First-principles data

Task: estimate the DFT-r2SCAN result for As1 Ca4 Cl1 Se2 (I4/mmm, no. 139).
Answer: unit cell volume (16 atoms) 416.9 Å³ and volume per atom 26.06 Å³

Task: estimate the DFT-HSE06 result for H6 Hf1 K2 (P-62m, no. 189).
Answer: unit cell volume (9 atoms) 113.8 Å³

Task: estimate the DFT-r2SCAN result for N6 Pm3 Pr1 Sm2 (C2/m, no. 12).
Answer: unit cell volume 399.1 Å³ and number of atoms in the cell 24

Q: What does PET-MAD-S 1.6 (machine-learned potential) give for Cu5 Pt3 (Cmmm, no. 65)?
A: The unit cell volume is 209.9 Å³ and the number of atoms in the cell is 16.

Q: What does PET-OMAD-S (machine-learned potential) give for Ge2 Si1 Sn1 (R3m, no. 160)?
A: The unit cell volume (hexagonal axes) is 296.7 Å³ and the number of formula units Z is 3.

Task: estimate the DFT-r2SCAN result for As1 In3 S2 (Pmma, no. 51).
Answer: unit cell volume (Z = 2) 348.5 Å³

Task: estimate the PET-OMat-S (machine-learned potential) result for Ba2LaNbO6 (C2/m).
Answer: unit cell volume (20 atoms) 333.2 Å³

Q: What does DFT-r2SCAN give for Sc2 Sn3 Y3 (P63/mcm, no. 193)?
A: The unit cell volume is 420.6 Å³ and the number of formula units Z is 2.

Q: What does OFR2 give for Lu2 Rh2 Sb1 (Immm, no. 71)?
A: The unit cell volume is 198.2 Å³ and the number of formula units Z is 2.

Q: What does DFT-r2SCAN give for H4 Ni3 Zr1 (P63mc, no. 186)?
A: The unit cell volume (Z = 2) is 129.6 Å³.

Task: estimate the DFT-PBEsol result for Ti (Fm-3m, no. 225).
Answer: unit cell volume 66.67 Å³, number of atoms in the cell 4 and volume per atom 16.67 Å³

Task: estimate the r2SCAN+D3(BJ) result for Cl4 O4 Sc3 V1 (Fmm2, no. 42).
Answer: unit cell volume (48 atoms) 858.0 Å³

Task: estimate the DFT-r2SCAN result for Al3 Ga1 Pt12 (P-42m, no. 111).
Answer: unit cell volume 237.3 Å³ and number of formula units Z 1

Q: What does DFT-PBEsol give for Ca1 S1 Se1 Y1 (R3m, no. 160)?
A: The unit cell volume (hexagonal axes) is 269.6 Å³, the number of atoms in the cell is 12 and the volume per atom is 22.47 Å³.

Q: What does DFT-r2SCAN give for Ag1 Ba6 Ru1 (P-31c, no. 163)?
A: The unit cell volume is 810.4 Å³, the number of formula units Z is 2 and the volume per atom is 50.65 Å³.

Q: What does DFT-r2SCAN give for CuAu2O4 (P4/m)?
A: The unit cell volume is 104.4 Å³ and the number of atoms in the cell is 7.